Calculated properties

| formula | symmetry | method | remark | result |
|---|---|---|---|---|
| InB7N7P | Imm2, #44 | DFT (LDA) | - | unit cell volume (Z = 2) 341.7 Å³; volume per atom 10.68 Å³ |
| MgHf2O5 | Cmcm, #63 | DFT-r2SCAN | - | unit-cell volume (Z = 4) 423.7 Å³; volume per atom 13.24 Å³ |
| BaMgSi3 | I-4m2, #119 | DFT-HSE06 | - | cell volume (10 atoms) 222.7 Å³ |
| PdVO3 | Cmcm | DFT-r2SCAN | - | unit-cell volume 317.4 Å³; number of atoms in the cell 20 |
| NiRhBi2 | P-3m1 | DFT-r2SCAN | - | cell volume (4 atoms) 80.64 Å³; volume per atom 20.16 Å³ |
| Ge2W2S3Se5 | P3m1, #156 | r2SCAN+rVV10 | - | unit cell volume (12 atoms) 248.6 Å³ |
| Mg2Cd2S3Se | Cmm2 | DFT-r2SCAN | - | unit cell volume 396.6 Å³; number of formula units Z 2 |
| BaInPbH | R3m, #160 | r2SCAN+rVV10 | - | unit cell volume (hexagonal axes, 24 atoms) 671.3 Å³; volume per atom 27.97 Å³ |
| SrCrF6 | Fm-3m, #225 | r2SCAN+U | - | volume of the unit cell 607.0 Å³; number of formula units Z 4; volume per atom 18.97 Å³ |
| Sc3NiCu2 | Cmmm | DFT-r2SCAN | - | conventional cell volume 197.8 Å³; number of atoms in the cell 12; volume per atom 16.48 Å³ |
| Ra2ErMoO6 | Fm-3m, #225 | DFT-r2SCAN | doubtful: the cell isn't fully relaxed | unit-cell volume (40 atoms) 606.0 Å³; volume per atom 15.15 Å³ |
| Co2TiSi | Fm-3m | DFT-PBE | - | conventional cell volume (16 atoms) 190.1 Å³; volume per atom 11.88 Å³ |
| Tl5Se2 | R-3m, #166 | DFT-PBEsol | - | unit cell volume (hexagonal axes) 628.7 Å³; number of formula units Z 3 |
| tin monosulfide (SnS) | P6_3mc, #186 | r2SCAN+rVV10+SOC | - | volume of the conventional unit cell 209.6 Å³; number of atoms in the cell 8; volume per atom 26.20 Å³ |
| YB2C | Pbam, #55 | DFT-r2SCAN | - | cell volume (16 atoms) 172.2 Å³ |
| Ta2Ag | Fmmm, #69 | SG4 | - | cell volume 207.7 Å³; number of formula units Z 4; volume per atom 17.30 Å³ |
| LaNi4Pt | Cmmm | SevenNet-l3i5 (machine-learned potential) | - | volume of the conventional unit cell (Z = 2) 181.4 Å³ |
| 2H-molybdenum ditelluride | - | rev-vdW-DF2 | - | volume of the unit cell (6 atoms) 152.1 Å³ |
| Cs2BrI | P4/mmm, #123 | DFT-r2SCAN | - | volume of the conventional unit cell 218.2 Å³; number of formula units Z 1 |
| BaCo2Si2 | I4/mmm, #139 | MACE-MPA-0 (machine-learned potential) | - | cell volume V (10 atoms) 192.5 Å³; volume per atom 19.25 Å³ |
| CsAgO2 | C2/c, #15 | MACE-MPA-0 (machine-learned potential) | - | cell volume (Z = 4) 413.3 Å³ |
| CaPb2TeO6 | Fm-3m, #225 | DFT-r2SCAN | - | unit cell volume (Z = 4) 564.3 Å³; volume per atom 14.11 Å³ |
| scandium iodide (ScI3) | R-3, #148 | MACE-MPA-0+D3(BJ) (machine-learned potential) | - | volume of the conventional unit cell (hexagonal axes) 888.4 Å³; number of atoms in the cell 24 |
| SiGeS2Se2 | P1, #1 | PBE0 | - | volume of the conventional unit cell 153.6 Å³; number of formula units Z 1; volume per atom 25.60 Å³ |